formula & space group & case & theory & remark & result \\
\hline
MgSnTe2 & P3m1 & - & r²SCAN+rVV10 & - & maximum phonon frequency 281 cm⁻¹; highest Γ-point LO phonon wavenumber 281 cm⁻¹; mean phonon frequency 120 cm⁻¹; T_D derived from the average phonon frequency 229 K; maximum phonon gap width Δω_max 73 cm⁻¹; ZPE 22.2 meV per atom \\
MgSe2O7 & P-1 & - & DFT-r2SCAN & - & convex hull distance ΔE_hull 17 meV per atom; cohesive energy per atom 3.80 eV/atom; mass density 3.25 g/cm3 \\
lithiotantite (LiTa3O8) & - & tantalum-site rhodium & r²SCAN, against HSE06's band edges & - & donor ionisation energy (E_C − E_D) 3.72 eV; energy of the defect's acceptor level (E_VBM = 0) 1.99 eV; depth ΔE of the deepest defect level from the closer of E_c and E_v 2.54 eV \\
VSnO4 & I41md & (110) surface, 6.9 Å film & DFT-HSE06 & doubtful: it includes the strain energy of another functional's geometry & surface formation energy 1.1 J/m2 \\
Ga2TeS & P63mc & sheet, 2 layers & DFT (LDA) & - & cleaving energy 0.2 J/m2 \\
wurtzite MgTe & P6_3mc & +1.5% (0001) biaxial strain, out-of-plane dimension fixed & DFT-HSE06 & - & frequency of the lowest Γ-point optical mode (negative values denote imaginary frequencies) 43.51 cm⁻¹ \\
Ba2MgCu3Sn4 & P-4m2 & - & DFT-r2SCAN & - & density of states at the Fermi energy including spin-orbit interaction 0.43 per eV per atom \\
Cu3TaSe4(110) covered by TaN(10-11) [P-62m] & - & - & r²SCAN+rVV10 with HSE06 band edges & this method failed a lab check: a barrier's change between two metals on one substrate & n-type SBH 1.24 eV; p-type SBH 1.15 eV \\
MoW3SSe7 & Cm & - & rev-vdW-DF2 & - & average volume per atom 20 Å3/atom \\
CdZnTe2 & P-4m2 & zinc-site lithium & r²SCAN+rVV10 with HSE06 band edges & - & (0/1−) charge transition level above the VBM 0.06 eV; (0/1−) charge transition level below the CBM 1.76 eV \\
Mg2Co5P3 & Cmc2_1 & - & DFT-r2SCAN & - & average QTAIM atomic volume of Mg 5.0 Å3; average QTAIM atomic volume of Co 12.2 Å3; average QTAIM atomic volume of P 16.1 Å3 \\
BaPdSb & P63/mmc & - & r²SCAN+rVV10 & - & Ba 5d PDOS at E_F (states/eV/Ba atom) 0.32; Pd 4d PDOS at E_F (states/eV/Pd atom) 0.54; Sb 5s PDOS at E_F (states/eV/Sb atom) 0.020; Sb 5p PDOS at E_F (states/eV/Sb atom) 1.09 \\